Simulation summary

| compound | space group | case | method | harmonic Cv(298 K) from PBEsol [J/(mol K)] |
|---|---|---|---|---|
| CeNiIn | P-62m | element: Ni | PBEsol, harmonic, at constant volume | 72.6 |